Within PET-OMat-S (machine-learned potential), trigonal Ag₇Si₂ (P3̄m1) is found to have an arithmetic mean of the Voigt and Reuss shear moduli of 10.69 GPa, an isotropic Young's modulus in the Voigt–Reuss–Hill (VRH) scheme of 30.80 GPa, an elastic tensor component C11 of 118.3 GPa, an elastic tensor component C12 of 86.44 GPa, an elastic tensor component C13 of 58.78 GPa and an elastic tensor component C33 of 138.2 GPa.
tetragonal Ca₃Mg₄La (P4/mmm) was studied in MACE-MPA-0 (machine-learned potential), where its arithmetic mean of the Voigt and Reuss shear moduli equals 16.52 GPa, its isotropic Young's modulus in the Voigt–Reuss–Hill (VRH) scheme equals 41.21 GPa, its elastic tensor component C11 equals 38.96 GPa, its elastic tensor component C12 equals 21.95 GPa, its elastic tensor component C13 equals 21.49 GPa and its elastic tensor component C33 equals 36.95 GPa.